Calculated properties

In<sub>2</sub>WN<sub>4</sub> in Cmcm
functional: PET-MAD, harmonic, on a structure that the potential relaxed and DFT didn't
ratio of the lowest phonon gap's upper edge to its lower (1 if there is no gap) by a learned potential: 1.03
zero-point energy by a learned potential: 68.0 meV per atom
vibrational entropy at 298 K by a learned potential: 151.9 J/(mol K)

Ca4MnTiO8 in P-1
functional: harmonic phonons in HSE06 (as a correction to r²SCAN's, with PBEsol+U's Born charges)
vibrational entropy at 298 K by HSE06: 276 J/(mol K)
harmonic heat capacity at 298 K by HSE06: 274 J/(mol K)
ratio of the lowest phonon gap's upper edge to its lower (1 if there is no gap) by HSE06: 1.04
highest phonon at Γ without the LO shift by HSE06: 855 cm⁻¹
most imaginary phonon (negative, or 0 if there is none) by HSE06: 0 cm⁻¹
lowest optical phonon at Γ (negative if imaginary) by HSE06: 105 cm⁻¹

LuRu in Pm-3m
functional: r2SCAN meta-GGA
energy above hull: 0.0 meV/atom
cohesive energy: 5.76 eV/atom
states at Fermi level: 0.79 per eV per atom
unenhanced Sommerfeld coefficient: 3.72 mJ/(mol K²)
density: 12.61 g/cm³

ordered Co<sub>2</sub>Ge<sub>0.5</sub>Si<sub>0.5</sub> in P4/mmm
functional: PBEsol+DMFT
electronic heat capacity coefficient γ: 19.368 mJ/(mol K²)

La<sub>3</sub>AgSn<sub>2</sub> in Pnma
functional: r2SCAN meta-GGA
energy above hull: 25 meV/atom
cohesive energy: 4.29 eV/atom
states at Fermi level: 0.41 per eV per atom
unenhanced Sommerfeld coefficient: 5.76 mJ/(mol K²)
density: 6.69 g/cm³
formation energy with spin-orbit coupling: -0.762 eV/atom

Ru<sub>2</sub>ZnAl<sub>3</sub> in Cmmm, with the lattice vectors of Ru<sub>2</sub>AuAl<sub>3</sub>
functional: PBEsol+DMFT
electronic heat capacity coefficient γ: 5.970 mJ/(mol K²)

ordered CoGa<sub>0.5</sub>Al<sub>0.5</sub> in P4/mmm
functional: r2SCAN meta-GGA
energy above hull: 2 meV/atom
cohesive energy: 4.33 eV/atom
states at Fermi level: 0.21 per eV per atom
unenhanced Sommerfeld coefficient: 1.00 mJ/(mol K²)
density: 7.73 g/cm³

Cr3Si-type Mo<sub>3</sub>Sn
functional: r²SCAN, quasi-harmonic to first order, at constant pressure, with the electrons' part, if any
heat capacity at constant pressure at 300 K by r2SCAN: 96.0 J/(mol K)

Ta<sub>0.54</sub>Nb<sub>0.21</sub>Zr<sub>0.15</sub>Hf<sub>0.1</sub>O<sub>x</sub> glass
functional: r²SCAN+rVV10
remark: a learned potential made the glass
vibrational entropy at 300 K: 2.38 k_B per atom
zero-point energy: 71.2 meV/atom

FePd<sub>4</sub>PtP in P4/mmm
functional: r2SCAN meta-GGA
energy above hull: 2 meV/atom
cohesive energy: 4.71 eV/atom
states at Fermi level: 0.27 per eV per atom
unenhanced Sommerfeld coefficient: 4.41 mJ/(mol K²)
density: 11.41 g/cm³
formation energy with spin-orbit coupling: -0.391 eV/atom

CeRu2Ge2 in I4/mmm
functional: r2SCAN meta-GGA
energy above hull: 0.0 meV/atom
cohesive energy: 5.58 eV/atom
states at Fermi level: 0.58 per eV per atom
unenhanced Sommerfeld coefficient: 6.80 mJ/(mol K²)
density: 8.87 g/cm³
experimental value: Sommerfeld coefficient = 20 mJ/(mol K²)

Ca2PbSi3O9 in P-1
functional: r2SCAN meta-GGA
vibrational entropy (50 K): 22 J/(mol K)
vibrational entropy (100 K): 74 J/(mol K)
vibrational entropy (200 K): 182 J/(mol K)
vibrational entropy (298 K): 273 J/(mol K)
vibrational entropy (600 K): 482 J/(mol K)
vibrational entropy (1000 K): 658 J/(mol K)